crystal & symmetry & method & result \\
\hline
SrAg$_2$Pb$_2$ & No. 129 & r2SCAN+rVV10+SOC & unit cell volume 268.6 Å³; number of formula units Z 2 \\
Y$_3$O$_2$ & No. 166 & vdW-DF3-opt1 & unit-cell volume (hexagonal axes, 15 atoms) 261.0 Å³ \\
Ge$_2$PtS$_2$Te & No. 156 & DFT (r2SCAN) & cell volume V 119.4 Å³; number of formula units Z 1 \\
S & No. 154 & MACE-MPA-0+D3(BJ) (machine-learned potential) & conventional cell volume (9 atoms) 231.7 Å³ \\
CaFe$_2$SiP & No. 107 & MACE-MPA-0 (machine-learned potential) & volume of the conventional unit cell 148.5 Å³; number of atoms in the cell 10 \\
Ti2TaAu2B4 & P21/m & DFT (r2SCAN) & unit cell volume (Z = 2) 210.6 Å³ \\
SrScIr$_4$ & No. 216 & DFT (r2SCAN) & unit-cell volume (Z = 4) 426.5 Å³ \\
MgCu2-type PrOs$_2$ & - & DFT (r2SCAN) & unit cell volume 455.5 Å³; number of formula units Z 8; volume per atom 18.98 Å³ \\
Zr$_5$PdGe$_2$ & No. 63 & DFT (r2SCAN) & unit-cell volume (Z = 4) 637.4 Å³; volume per atom 19.92 Å³ \\
BiInS & No. 12 & r2SCAN+rVV10 & cell volume 358.8 Å³; number of atoms in the cell 12 \\
Li$_{16}$Hf$_6$Fe$_7$ & No. 225 & DFT (PBE) & cell volume 1770 Å³; number of atoms in the cell 116 \\
Sr$_3$InO & No. 221 & vdW-DF3-opt2 & unit cell volume 137.2 Å³; number of atoms in the cell 5; volume per atom 27.45 Å³ \\
CsCl-type ScPt & - & RPBE & unit cell volume 36.82 Å³; number of formula units Z 1 \\
Ta$_4$NbC$_4$ & No. 87 & PET-OMat-S (machine-learned potential) & unit cell volume 222.0 Å³; number of formula units Z 2; volume per atom 12.33 Å³ \\
Ta$_4$Cr$_2$B & No. 227 & DFT (PBE) & conventional cell volume (112 atoms) 1679 Å³ \\
Ti2ReNi9 & R-3m & DFT (r2SCAN) & conventional cell volume (hexagonal axes) 410.8 Å³; number of atoms in the cell 36; volume per atom 11.41 Å³ \\